First-principles data

Ca-La-Ag compound CaLaAg3 (Cmcm) / r2SCAN / energy above hull: 20 meV/atom / cohesive energy: 3.21 eV/atom / states at Fermi level: 0.66 per eV per atom / unenhanced Sommerfeld coefficient: 7.80 mJ/(mol K²) / density: 6.50 g/cm³
La-Mg-Pt-Au compound La3Mg3PtAu2 (P-62m) / r2SCAN / energy above hull: 15 meV/atom / cohesive energy: 4.05 eV/atom / states at Fermi level: 0.82 per eV per atom / unenhanced Sommerfeld coefficient: 17.37 mJ/(mol K²) / density: 8.01 g/cm³ / formation energy with spin-orbit coupling: -0.789 eV/atom
Cr2NiPd9 (P4/mmm) / r2SCAN / energy above hull: 21 meV/atom / cohesive energy: 4.14 eV/atom / states at Fermi level: 1.45 per eV per atom / unenhanced Sommerfeld coefficient: 41.2 mJ/(mol K²) / density: 10.7 g/cm³
Ba4Ag3Au (Pm) / r2SCAN / energy above hull: 0.0 meV/atom / cohesive energy: 2.92 eV/atom / states at Fermi level: 0.64 per eV per atom / unenhanced Sommerfeld coefficient: 12.16 mJ/(mol K²) / density: 6.27 g/cm³ / formation energy with spin-orbit coupling: -0.397 eV/atom
Mn-Pd-Pt compound Mn3Pd12Pt (P4/mmm) / r2SCAN / energy above hull: 21 meV/atom / cohesive energy: 4.31 eV/atom / states at Fermi level: 0.87 per eV per atom / unenhanced Sommerfeld coefficient: 32.6 mJ/(mol K²) / density: 11.4 g/cm³ / formation energy with spin-orbit coupling: -0.279 eV/atom
Hf3ZrAs2P2 (P3m1) / r2SCAN / energy above hull: 0.0 meV/atom / cohesive energy: 6.05 eV/atom / states at Fermi level: 0.24 per eV per atom / unenhanced Sommerfeld coefficient: 4.56 mJ/(mol K²) / density: 9.21 g/cm³ / formation energy with spin-orbit coupling: -1.390 eV/atom
Hf-Ta-Zn compound Hf3TaZn2 (P4/mmm) / r2SCAN / energy above hull: 59 meV/atom / cohesive energy: 5.12 eV/atom / states at Fermi level: 0.72 per eV per atom / unenhanced Sommerfeld coefficient: 10.14 mJ/(mol K²) / density: 12.57 g/cm³ / formation energy with spin-orbit coupling: -0.127 eV/atom
Hf-Ti-Rh compound HfTi2Rh (Immm) / r2SCAN / energy above hull: 24 meV/atom / cohesive energy: 5.77 eV/atom / states at Fermi level: 0.77 per eV per atom / unenhanced Sommerfeld coefficient: 7.24 mJ/(mol K²) / density: 9.18 g/cm³ / formation energy with spin-orbit coupling: -0.486 eV/atom
Sc-Mg-Ni compound Sc3MgNi (P2_1/m) / r2SCAN / energy above hull: 84 meV/atom / cohesive energy: 3.83 eV/atom / states at Fermi level: 0.69 per eV per atom / unenhanced Sommerfeld coefficient: 8.15 mJ/(mol K²) / density: 3.33 g/cm³
TaSiSe (P4/nmm) / r2SCAN+rVV10 / energy above hull: 70 meV/atom / cohesive energy: 5.93 eV/atom / states at Fermi level: 0.36 per eV per atom / unenhanced Sommerfeld coefficient: 2.58 mJ/(mol K²) / density: 8.65 g/cm³ / formation energy with spin-orbit coupling: -0.638 eV/atom
gadolinium bismuth iodide (Gd2BiI2) (P-3m1) / r2SCAN+rVV10 / energy above hull: 15 meV/atom / cohesive energy: 4.15 eV/atom / states at Fermi level: 0.39 per eV per atom / unenhanced Sommerfeld coefficient: 4.55 mJ/(mol K²) / density: 7.17 g/cm³ / formation energy with spin-orbit coupling: -1.326 eV/atom
Hf-Ir-Pt compound Hf2IrPt (Cmcm) / r2SCAN / energy above hull: 66 meV/atom / cohesive energy: 7.45 eV/atom / states at Fermi level: 0.49 per eV per atom / unenhanced Sommerfeld coefficient: 4.60 mJ/(mol K²) / density: 16.87 g/cm³ / formation energy with spin-orbit coupling: -1.065 eV/atom
Ba-Mg-Ga compound BaMg4Ga4 (P4_2/nmc) / r2SCAN / energy above hull: 40 meV/atom / cohesive energy: 2.52 eV/atom / states at Fermi level: 0.30 per eV per atom / unenhanced Sommerfeld coefficient: 6.48 mJ/(mol K²) / density: 4.05 g/cm³
Fe-Ni-Ir compound Fe4Ni7Ir (P-1) / r2SCAN / energy above hull: 80 meV/atom / cohesive energy: 4.92 eV/atom / states at Fermi level: 0.76 per eV per atom / unenhanced Sommerfeld coefficient: 21.5 mJ/(mol K²) / density: 10.05 g/cm³ / formation energy with spin-orbit coupling: -0.062 eV/atom
rubidium yttrium osmium oxide (Rb2YOs3O12) (R-3m) / r2SCAN / energy above hull: 68 meV/atom / cohesive energy: 5.20 eV/atom / states at Fermi level: 0.44 per eV per atom / unenhanced Sommerfeld coefficient: 18.7 mJ/(mol K²) / density: 6.05 g/cm³ / formation energy with spin-orbit coupling: -1.650 eV/atom
Ni5Rh4 (I4/mmm) / r2SCAN / energy above hull: 29 meV/atom / cohesive energy: 4.98 eV/atom / states at Fermi level: 0.90 per eV per atom / unenhanced Sommerfeld coefficient: 19.17 mJ/(mol K²) / density: 10.63 g/cm³